DFT results

Within RPBE, Eu2CdZn (P4/mmm) (remark: other calculations of this phase find no net moment) is found to have a magnetic moment per formula unit of 14.31 μB.
BaAg7Al (Imm2) was studied in r²SCAN, where its magnetic moment equals 0.00 μB per formula unit.
Cd2Mn2PAs (P4mm) was studied in GGA-PBE, where its total spin moment equals 0.00 μB per formula unit.
Pt3Sb (I4/mmm) was studied in r²SCAN, where its M_tot equals 0.00 μB per formula unit.
NaLaSiSe4 (I-4) was studied in r²SCAN+rVV10, where its total spin moment equals 0.00 μB/formula unit.
ilmenite-type ZnMnO3 was studied in r²SCAN+U, where its total magnetic moment equals 3.0 μB per formula unit.
Ti7SiN8 (Fm-3m) was studied in GGA-PBEsol, where its M_tot per f.u. equals 0.00 μB.
NiCo6Ag (P4/mmm) was studied in HSE (remark: another spin order may be lower), where its total magnetic moment equals 12.57 μB/formula unit.
Within r²SCAN, CsMn5Se8 (C2/m) is found to have a magnetic moment per formula unit of 20.00 μB.
Tl2(OH)Cl (P21/m) was studied in vdW-DF-cx, where its net moment equals 0.00 μB/formula unit.
Within r²SCAN, Ti3S (Cmcm) is found to have a magnetic moment of 0.00 μB/formula unit.
Mg2Sc2Mn (I4/mmm) was studied in PBEsol+SOC (remark: another spin order may be lower), where its net moment equals 0.84 μB/formula unit.